Simulation summary

HSE06 with spin-orbit coupling gives Tl4SnTe3 [No. 140] a valley splitting at the valence band maximum (HSE06) of 0.000 meV.